First-principles data

We ran r2SCAN+rVV10 with HSE06 band edges on Se on Te's site in CuGaTeSe (Cc) (in the growth that favours it most) and found that its defect formation enthalpy with the Fermi energy at midgap is 0.07 eV.
We ran r2SCAN with HSE06 band edges on lithium incorporated on the magnesium sublattice in ZnMgSeS (P3m1, no. 156) (in the growth regime where the defect forms most readily) (remark: further charges may be stable) and found that its defect formation enthalpy with the Fermi energy at midgap is 0.18 eV.